* HfZr3CN3 (Pm-3m): DFT (PBEsol) cell volume 95.37 Å³, number of atoms in the cell 8, volume per atom 11.92 Å³
* Ta3Pd2 intermetallic (I4/mmm): EAM (force field) cell volume 173.2 Å³, number of atoms in the cell 10, volume per atom 17.32 Å³
* ScTaGa (P4/nmm): DFT (PBEsol) cell volume 113.3 Å³, number of formula units Z 2
* calcium platinum zinc germanide Ca2Pt4Zn3Ge (P-4m2): r2SCAN meta-GGA cell volume (10 atoms) 185.2 Å³
* HfV3 (P4/nmm): HISS+SOC (remark: doubtful: it relaxed to a cell whose proportions differ from the given one's by over 8%) cell volume 123.9 Å³, number of atoms in the cell 8
* scandium indium nitride ScInN2 (R-3m): DFT (PBE) cell volume (hexagonal axes, 12 atoms) 147.1 Å³, volume per atom 12.26 Å³
* hafnium silicate (HfSiO4) (P321): DFT (PBEsol) cell volume (12 atoms) 245.4 Å³
* Cr3Se2S2 (C2/m): r2SCAN meta-GGA cell volume 264.2 Å³, number of atoms in the cell 14
* vanadium manganese silicide V12MnSi3 (Pmmm): r2SCAN meta-GGA cell volume 204.3 Å³, number of atoms in the cell 16
* Sc5Cr2In4 intermetallic (Pbam): DFT (PBE) cell volume 466.8 Å³, number of atoms in the cell 22
* C5H3I2N (Fmm2): rVV10 cell volume 693.7 Å³, number of formula units Z 4
* Bi2Ti2O7 (Fd-3m): HSE06 hybrid DFT cell volume 1089 Å³, number of atoms in the cell 88
* Cu2CdGeS2Te2 (Fmm2): HSE06 hybrid DFT cell volume 776.4 Å³, number of atoms in the cell 32, volume per atom 24.26 Å³
* Y2SbSe (Pmmn): r2SCAN meta-GGA cell volume (8 atoms) 215.5 Å³, volume per atom 26.94 Å³
* sudovikovite (platinum diselenide): r2SCAN+D4 cell volume (3 atoms) 64.68 Å³
* tantalum chromium nitride TaCrN2 (Imm2): optB88-vdW cell volume 77.52 Å³, number of atoms in the cell 8